Simulation summary

DFT-LDA run on MoB3 (space group R-3m) finished: volume of the conventional unit cell (hexagonal axes) = 212.2 Å³, number of formula units Z = 6